First-principles data

tetragonal Ag1 F1 Pb1 Te1 (P4/nmm, no. 129), P = 6 GPa | DFT-r2SCAN | min. optical phonon freq. at Γ (imag. as negative): 47.93 cm⁻¹ | average ε∞: 10.24 | directionally averaged long-wavelength refractive index: 3.201
orthorhombic O2 S1 (P2_12_12_1, no. 19), +1.5% shear, axes [001] and [010] | HSE06+D3 | min. optical phonon freq. at Γ (imag. as negative): 48.36 cm⁻¹
MgCd2HgSe4 (I-42m) | DFT (LDA) | min. optical phonon freq. at Γ (imag. as negative): 34.40 cm⁻¹
monoclinic H2 S3 Se1 Y2 (Pm, no. 6), -1.5% [010] uniaxial strain | PET-OMat-S+D3(BJ) (machine-learned potential) | min. optical phonon freq. at Γ (imag. as negative): 49.86 cm⁻¹
rhombohedral Al2 S3 (R-3c, no. 167), P = 4 GPa | PET-MAD-S 1.6 (machine-learned potential) | min. optical phonon freq. at Γ (imag. as negative): 179.8 cm⁻¹
Hg3Zn2S5 (R3m) | Stillinger-Weber (force field) | min. optical phonon freq. at Γ (imag. as negative): 34.22 cm⁻¹
V2Al (I4/mmm) | PET-MAD-S 1.6 (machine-learned potential) | min. optical phonon freq. at Γ (imag. as negative): 225.9 cm⁻¹
tetragonal Ni1 Pd2 Ta1 (P4/mmm, no. 123), (001) plane strained biaxially by -3.6%, remaining dimensions unchanged | PET-OMat-S (machine-learned potential) | min. optical phonon freq. at Γ (imag. as negative): 112.3 cm⁻¹
cubic Cr7 Ge1 (Pm-3, no. 200), (001) plane strained biaxially by +1%, remaining dimensions unchanged | DFT-r2SCAN | min. optical phonon freq. at Γ (imag. as negative): 155.4 cm⁻¹